Calculated properties

With r2SCAN, we obtain for BaY2O4 in Pnma a formation energy of -3.58 eV per atom.
Calculations on C29H28O4 in #82 with r2SCAN+rVV10 shifted to the HSE06 gap yield a refractive index at long wavelengths of 1.69, an electronic permittivity of 2.85, a refractive index at 589 nm of 1.73, a birefringence at long wavelengths of 0.022, a birefringence at 589 nm of 0.024 and a Abbe number of 25.
With r2SCAN+rVV10 with HSE06 band edges, we obtain for WS2(0001) covered by Nd2O2S(0001) (remark: 4f levels left out) a valence offset (film less substrate) of -0.08 eV and a conduction offset (film less substrate) of 2.30 eV.
With LDA, we obtain for TiCdCu2S4 in #121 a calculated smallest direct gap of 0.820 eV.
Calculations on VNbTaSi6 in #3 with PET-MAD-S 1.6 (machine-learned potential) yield a volume of 13.7 Å³ per atom.
With r2SCAN, we obtain for the (011) surface of WNiPt in Ama2 (no spin) a surface energy of 2.92 J/m².
Calculations on a self-trapped hole in α-As2Te3 in C2/m with r2SCAN+rVV10 (remark: no self-trapped carrier was found) yield a trapping energy of 0.00 eV.
Calculations on In0.875Ga0.125As/InAs0.0625P0.9375 on InP(001) with HSE06+SOC yield an electron barrier from the first layer into the second of 0.432 eV, a hole barrier from the first layer into the second of 0.508 eV, a calculated first layer's gap of 0.369 eV and a calculated second layer's gap of 1.309 eV.
Calculations on Ni5Sc (30-31) in #191 with r2SCAN yield a work function of 4.18 eV.
Calculations on C14H19NO5 in #1 with r2SCAN+rVV10 yield a bulk over shear modulus of 1.96, a longitudinal sound speed of 3.82 km/s, a transverse sound speed of 2.11 km/s, a mean sound speed of 2.35 km/s, a Debye temperature of 339 K and a minimum lattice thermal conductivity of 1.1 W/(m K).
With r2SCAN+rVV10 with HSE06 band edges, we obtain for an As substitutional on Se in Al2Se3 in #9 (site at 0.16 0.08 0.38, multiplicity 4, Wyckoff letter a) a zero phonon line (electron capture at charge 0) of 2.00 eV, a relaxation energy (electron capture at charge 0) of 0.61 eV, a mean phonon energy (electron capture at charge 0) of 30 meV, a lower bound on the Huang Rhys factor (electron capture at charge 0) of 20.4, a classical barrier to nonradiative capture (electron capture at charge 0) of 0.79 eV and an emission peak if radiative (electron capture at charge 0) of 1.39 eV.
Calculations on Cu2InGaTe4 in I-4 with r2SCAN+rVV10 yield a formation energy of -0.32 eV per atom.
With r2SCAN, we obtain for a B–Ga defect pair (B_Ga–Ga_i) in wurtzite GaN a metastable transition level above valence band (+2/+1) of 0.54 eV.
With r2SCAN and HSE06, we obtain for Fe2Ba2OS2F2 in #139 a highest polar longitudinal frequency of 475 cm-1.
Calculations on MgAl2O4(100) on an orthorhombic BaTiO3(100) substrate with r2SCAN+rVV10 yield a shortest distance across of 1.77 Å.
With r2SCAN+rVV10 with HSE06 band edges, we obtain for P on Se's site in CsSnSe3 in P-1 (site 2i at 0.19 0.62 0.61, in the growth that favours it most) a formation energy with Fermi level in mid gap of 1.47 eV.
With r2SCANh, we obtain for Be7B2C3 in #186 a net magnetic moment of 0.00 μB per atom.
Calculations on C8H14CdCl2N6O2 in #2 with r2SCAN+rVV10 yield an energy above hull of 132 meV/atom, a cohesive energy of 4.42 eV/atom and a density of 2.05 g/cm³.
With r2SCAN+SOC, we obtain for CuBiOS in #129 (remark: The undoped crystal's own electrons and holes change the coefficient by 10 μV/K or more up to 10¹⁹ per cm³ at 600 K and up to 10²⁰ at 900 K, and the second set's often at heavier doping and lower temperature too. Those values, of which some even have their sign reversed, hang on the gap, and on giving electrons and holes the same relaxation time. r2SCAN usually makes a gap too narrow. HSE06 gives these bands a gap of 0.97 eV) a undoped Seebeck coefficient (300 K) of -288 μV/K, a undoped Seebeck coefficient (600 K) of -176 μV/K and a undoped Seebeck coefficient (900 K) of -150 μV/K.
With r2SCAN with HSE06 band edges, we obtain for an O substitutional on N in VCa3N3 in #63 (8g site at (0.19, 0.62, 0.25)) (remark: further charges may be stable) a transition level above valence band (+1/0) of 1.30 eV and a transition level below conduction band (+1/0) of 0.58 eV.
With rSCAN, we obtain for Rb2SI4 in I4/mmm (remark: doubtful) a hole mass (harmonic mean over directions) of 3.995 m_e.
With r2SCAN, we obtain for Sn4AuCu3Sr2 in #115 a colour CIELAB (L*) of 74, a colour CIELAB (a*) of 12, a colour CIELAB (b*) of 4 and a colour CIELAB (C*) of 12.
Calculations on SnCoNb half-Heusler with HSE06+SOC yield a undoped conductivity over relaxation time (900 K) of 0.0045 ×10¹⁸ per Ω m s.
With r2SCAN, we obtain for TbPtSb in F-43m (remark: signs depend on the cell's orientation) a piezoelectric strain coefficient (d14) of 6.3 pC/N.
With r2SCAN, we obtain for SnCoLa5 in #123 a site moments (Co) of 1.18 μB and a site moments (Sn) of -0.06 μB.
As measured, Pt0.5Ni0.5 (alloy, disordered fcc, Fm-3m) has a band gap of 0 eV (a metal, no gap). Calculations on NiPt in P2/m with HSE06 yield a calculated band gap of 0.00 eV.
With r2SCAN+rVV10 shifted to the HSE06 gap, we obtain for TaTe2Cl2 in #12 a refractive index at 589 nm (at 54° from a) of 2.85, a refractive index at 589 nm (along b) of 3.32 and a refractive index at 589 nm (at 31° from c) of 3.75.
With r2SCAN+SOC, we obtain for neutral interstitial B in Nb5B2As in #69 (32 atoms/cell) a density of states within about 0.4 eV of the Fermi level of 0.325 states/eV per atom.
Calculations on CdGePSb in #7 (P1 chemical order, 50% hetero-pairs) with PBE0 (remark: doubtful: it includes the strain energy of another functional's geometry) yield an energy relative to the I212121 order of 13.91 meV/atom.
With r2SCAN, we obtain for Pd6CuGa5 in P2/m an interband ε2 (0.5 eV) of 58, an interband ε2 (0.75 eV) of 19, an interband ε2 (1 eV) of 7.7, an interband ε2 (1.25 eV) of 4.4, an interband ε2 (1.5 eV) of 3.8 and an interband ε2 (2 eV) of 5.5.
With r2SCAN, we obtain for Ga2Rh2CoMnTi2 in #115 a Curie temperature of 623 K, a mean field temperature of 761 K, a Curie Weiss temperature of -203 K and a magnon bandwidth of 294 meV.
Calculations on RhNbAs in #62 with r2SCAN yield a states at the Fermi level of 0.60 per eV per atom.